Calculated properties

1. Na3CuSb3 [C2/m, No. 12]: r2SCAN+rVV10 density of states at the Fermi energy 0.23 per eV per atom
2. Li3Mn2PaSe6 [C2/m]: r²SCAN volume 21.1 A^3/atom
3. chalcopyrite copper gallium telluride [I-42d, No. 122], (001)-oriented surface, terminated by a half-occupied layer of Te over CuGa, from the bulk band edges: HSE06 surface ionisation energy 4.70 eV
4. Ca4MgZn2 [R-3m, No. 166]: r²SCAN volume-normalized absorption cross section of a small nanosphere in water (400–700 nm) 37 μm²/μm³, volume-normalized absorption cross section of a small nanosphere in water (700–1350 nm) 6.1 μm²/μm³
5. NiHfO3 [R3c, No. 161]: r2SCAN+U maximum local moment m_max 1.68 μB, saturation magnetic polarisation Js 0.00 T, E(lowest non-FM order) − E(FM) -15.8 meV per magnetic atom
6. MgAgAs-type ErPdSb: PBE0 volume 23.0 A^3/atom
7. C12H4F4I2N2 [P-1]: r2SCAN+rVV10 shifted to the HSE06 gap long-wavelength limit of the optical refractive index n∞ 1.84, ε∞ 3.38, real refractive index (589 nm) 1.90, long-wavelength birefringence 0.552, birefringence at a wavelength of 589 nm 0.627, Vd 19
8. BiCdO2Cl [P2_1/m, No. 11]: r2SCAN+rVV10 vibrational free energy at 50 K 43 meV atom⁻¹, vibrational free energy at 100 K 39 meV atom⁻¹, vibrational free energy at 200 K 21 meV atom⁻¹, vibrational free energy at 298 K -6 meV atom⁻¹, vibrational free energy at 600 K -130 meV atom⁻¹, vibrational free energy at 1000 K -351 meV atom⁻¹